Calculated properties

- Pd₂As/BeTe(110) contact: r2SCAN with HSE06 band edges (remark: this method failed its lab check) Schottky barrier Φn 1.75 eV, Schottky barrier Φp 0.66 eV
- MoSi₂/Si(110) contact: r2SCAN with HSE06 band edges (remark: this method failed its lab check) Schottky barrier Φn 0.55 eV, Schottky barrier Φp 0.57 eV; vs experiment: MoSi2 on Si: Schottky barrier for electrons = 0.55 eV (n-type), Schottky barrier for holes = 0.47 eV (p-type)
- NiSi2 on Si(001), with segregated In: r2SCAN with HSE06 band edges (remark: this method failed its lab check) Schottky barrier Φn 0.30 eV, Schottky barrier Φp 0.82 eV
- RhTe₂/single-layer TiS₃: r2SCAN+rVV10 with HSE06 band edges (remark: this method failed a lab check: a barrier's change between two contacts, against spectra) Schottky barrier Φn 0.507 eV, Schottky barrier Φp 0.608 eV
- Cl as an interstitial at the interface of Er3Si5(0001) on Si(111), 1.3×10¹⁴ per cm²: r2SCAN (remark: another sort of site lies lower; a lone dopant may differ; an idealized interface; this method failed its lab check) electron SBH 0.13 eV, hole Schottky barrier height 0.65 eV
- tetragonal TlInTe₂(110) contacted by fcc Al(111), lattice match 2: r2SCAN+rVV10 with HSE06 band edges (remark: this method failed a lab check: a barrier's change between two metals on one substrate) Schottky barrier Φn 0.297 eV, Schottky barrier Φp 0.615 eV
- Pm-3m SrHg(110) on F-43m SiGe(110), fit 2: r2SCAN+rVV10 with HSE06 band edges (remark: this method failed a lab check: a barrier's change between two metals on one substrate) Schottky barrier Φn 0.915 eV, Schottky barrier Φp 0.0937 eV
- α-FeSi₂/4H-SiC(0001) contact: r2SCAN with HSE06 band edges (remark: this method failed its lab check) Schottky barrier Φn 1.20 eV, Schottky barrier Φp 1.93 eV
- monolayer MoS2 on NiAl(110): r2SCAN+rVV10 with HSE06 band edges (remark: this method failed a lab check: a barrier's change between two contacts, against spectra) Schottky barrier Φn 0.622 eV, Schottky barrier Φp 1.46 eV
- Ti₅Te₄/F-terminated diamond(110) contact: r2SCAN with HSE06 band edges (remark: this method failed its lab check) Schottky barrier Φn 0.51 eV, Schottky barrier Φp 4.79 eV
- Tm/InAlAs₂(110) contact: r2SCAN with HSE06 band edges (remark: this method failed a lab check: a barrier's change between two contacts on one III–V crystal; this method failed a lab check: a barrier's change between two nitrides or other such compounds on Si or Ge; 4f levels left out) Schottky barrier Φn 0.290 eV, Schottky barrier Φp 1.07 eV
- Sc3Si5 on c-BN(001): r2SCAN with HSE06 band edges (remark: this method failed its lab check) Schottky barrier Φn 3.10 eV, Schottky barrier Φp 2.68 eV